First-principles data

Sc2InN3 (No. 71) by DFT-PBE => unit cell volume 143.9 Å³, number of formula units Z 2, volume per atom 11.99 Å³
PtCoGeSi (No. 6) by SevenNet-l3i5 (machine-learned potential) => unit cell volume (Z = 2) 113.4 Å³
Sc5Ru (No. 12) by DFT-PBEsol => unit cell volume (12 atoms) 254.8 Å³
YPt3P (No. 99) by DFT-r2SCAN => unit cell volume 86.75 Å³, number of atoms in the cell 5
Ta5VN3 (No. 8) by DFT-PBE => unit cell volume (18 atoms) 235.0 Å³
Sc2Ag2Al (No. 65) by PET-OMAD-S (machine-learned potential) => unit cell volume 187.1 Å³, number of atoms in the cell 10
Sr4In3AuN4 (No. 107) by MACE-MPA-0 (machine-learned potential) => unit cell volume 495.0 Å³, number of formula units Z 2
(SCl3)(PCl6) (No. 143) by r²SCAN+D4 => unit cell volume (11 atoms) 412.8 Å³
V3Ir2Pt3 (Immm) by DFT-r2SCAN => unit cell volume (Z = 2) 228.6 Å³
Cu2Te (Cmcm) by r²SCAN+D3(BJ) => unit cell volume (Z = 4) 228.8 Å³, volume per atom 19.06 Å³
wolframite NiWO4 by DFT-r2SCAN => unit cell volume 127.8 Å³, number of formula units Z 2
BaIrSiO6 (No. 149) by DFT-PBEsol (remark: doubtful) => unit cell volume 123.2 Å³, number of atoms in the cell 9
BaRh2B2 (No. 139) by DFT-r2SCAN => unit cell volume 174.8 Å³, number of atoms in the cell 10, volume per atom 17.48 Å³
Sr2NbMoO6 (No. 12) by r²SCAN+U => unit cell volume 262.4 Å³, number of formula units Z 2, volume per atom 13.12 Å³
VMnGaC (P-6m2) by DFT-r2SCAN (remark: doubtful) => unit cell volume (Z = 2) 93.95 Å³
Zr3SiN (No. 63) by r²SCAN+rVV10 => unit cell volume 330.0 Å³, number of formula units Z 4
Ho3Cu3Sb4 (I-43d) by DFT-r2SCAN => unit cell volume (40 atoms) 860.4 Å³, volume per atom 21.51 Å³
NbAl (No. 123) by DFT-PBE => unit cell volume (Z = 1) 33.69 Å³, volume per atom 16.84 Å³
Nb3Ti2Mo2 (No. 166) by PET-OMat-S (machine-learned potential) => unit cell volume (hexagonal axes) 358.8 Å³, number of formula units Z 3
Tl (No. 194) by BLYP => unit cell volume (2 atoms) 71.30 Å³
SnSi5C2 (No. 38) by DFT-HSE06 => unit cell volume 251.6 Å³, number of atoms in the cell 16, volume per atom 15.73 Å³
Sc4InGa (No. 38) by DFT-r2SCAN => unit cell volume 260.8 Å³, number of formula units Z 2
CuCd2BSe4 (No. 82) by r²SCAN+rVV10 => unit cell volume (Z = 2) 350.2 Å³
V2SbO6 (No. 102) by PBE+U => unit cell volume (Z = 2) 199.8 Å³
Li5V7O12 (P1) by r²SCAN+U => unit cell volume (24 atoms) 214.3 Å³
LiPdZrTe4 (No. 156) by r²SCAN+rVV10 => unit cell volume (7 atoms) 180.2 Å³, volume per atom 25.74 Å³
PbGe5Si2 (No. 25) by DFT-PBEsol => unit cell volume (Z = 1) 191.2 Å³
Y3N (P-3m1) by DFT-r2SCAN => unit cell volume (4 atoms) 96.08 Å³
Hf3PtSe8 (No. 164) by rVV10 => unit cell volume 299.6 Å³, number of formula units Z 1, volume per atom 24.97 Å³
MgPb2S2Se (No. 156) by DFT-HSE06 => unit cell volume 146.9 Å³, number of formula units Z 1
KC8Br (Pmmm) by r²SCAN+rVV10 => unit cell volume 144.2 Å³, number of formula units Z 1, volume per atom 14.42 Å³
RuCoNi (No. 156) by MACE-MPA-0 (machine-learned potential) => unit cell volume 36.58 Å³, number of atoms in the cell 3